Computed values

TaNbMo2 in P4/mmm
functional: DFT (r2SCAN)
Fermi-level density of states g(E_F) in the presence of SOC: 0.54 per eV per atom

TiNi4Pt3 in I4/mmm
functional: DFT (r2SCAN)
Fermi-level density of states g(E_F) in the presence of SOC: 0.65 per eV per atom
cohesive energy per atom with spin-orbit coupling (SOC): 5.16 eV per atom

Y8Si3Te3Se in R-3m
functional: r²SCAN+rVV10
Fermi-level density of states g(E_F) in the presence of SOC: 0.37 per eV per atom

HfNb3C4 in Cmmm
functional: DFT (r2SCAN)
Fermi-level density of states g(E_F) in the presence of SOC: 0.35 per eV per atom
cohesive energy per atom with spin-orbit coupling (SOC): 7.70 eV per atom

Mg16IrAl12 in Cm
functional: DFT (r2SCAN)
Fermi-level density of states g(E_F) in the presence of SOC: 0.34 per eV per atom
cohesive energy per atom with spin-orbit coupling (SOC): 2.73 eV per atom

BaIr2GaP in I4mm
functional: DFT (r2SCAN)
Fermi-level density of states g(E_F) in the presence of SOC: 0.21 per eV per atom

Ba5SrAu3 in P2/m
functional: DFT (r2SCAN)
Fermi-level density of states g(E_F) in the presence of SOC: 0.81 per eV per atom

Sr2Zn3Sn5 in Ibam
functional: DFT (r2SCAN)
Fermi-level density of states g(E_F) in the presence of SOC: 0.27 per eV per atom

Pd6PtAu in C2/m
functional: DFT (r2SCAN)
Fermi-level density of states g(E_F) in the presence of SOC: 1.46 per eV per atom

Ca2NiPd3Sn4 in P-4m2
functional: DFT (r2SCAN)
Fermi-level density of states g(E_F) in the presence of SOC: 0.47 per eV per atom

Sr2IrAuN in P4/mmm
functional: DFT (r2SCAN)
Fermi-level density of states g(E_F) in the presence of SOC: 0.37 per eV per atom

BaAu2Sb2 in P4/nmm
functional: r²SCAN+rVV10
Fermi-level density of states g(E_F) in the presence of SOC: 0.41 per eV per atom

MnRuIr2 in I4/mmm
functional: DFT (r2SCAN)
Fermi-level density of states g(E_F) in the presence of SOC: 0.79 per eV per atom
cohesive energy per atom with spin-orbit coupling (SOC): 5.74 eV per atom

Pt3Cd in Cmmm
functional: DFT (r2SCAN)
Fermi-level density of states g(E_F) in the presence of SOC: 0.75 per eV per atom

MgSn in Pmmn
functional: DFT (r2SCAN)
Fermi-level density of states g(E_F) in the presence of SOC: 0.32 per eV per atom

CrSbSe2 in R-3m
functional: DFT (r2SCAN)
Fermi-level density of states g(E_F) in the presence of SOC: 0.17 per eV per atom

Mg4Pt4Si3 in C2/c
functional: DFT (r2SCAN)
Fermi-level density of states g(E_F) in the presence of SOC: 0.17 per eV per atom
cohesive energy per atom with spin-orbit coupling (SOC): 4.59 eV per atom

Mg3Pt3Zn2 in Immm
functional: DFT (r2SCAN)
Fermi-level density of states g(E_F) in the presence of SOC: 0.26 per eV per atom
cohesive energy per atom with spin-orbit coupling (SOC): 3.63 eV per atom

BaSrPt in P3m1
functional: r²SCAN+rVV10
Fermi-level density of states g(E_F) in the presence of SOC: 0.37 per eV per atom

TaPtSi in P-62m
functional: DFT (r2SCAN)
Fermi-level density of states g(E_F) in the presence of SOC: 0.52 per eV per atom
cohesive energy per atom with spin-orbit coupling (SOC): 6.46 eV per atom

TaMn2Pt9 in P4/mmm
functional: DFT (r2SCAN)
Fermi-level density of states g(E_F) in the presence of SOC: 0.73 per eV per atom
cohesive energy per atom with spin-orbit coupling (SOC): 5.62 eV per atom

W3Cr5 in Amm2
functional: DFT (r2SCAN)
Fermi-level density of states g(E_F) in the presence of SOC: 0.20 per eV per atom
cohesive energy per atom with spin-orbit coupling (SOC): 4.86 eV per atom

Ta6MoIr in I4/mmm
functional: DFT (r2SCAN)
Fermi-level density of states g(E_F) in the presence of SOC: 0.48 per eV per atom

ThRu2Ge2 in I4/mmm
functional: DFT (r2SCAN)
Fermi-level density of states g(E_F) in the presence of SOC: 0.46 per eV per atom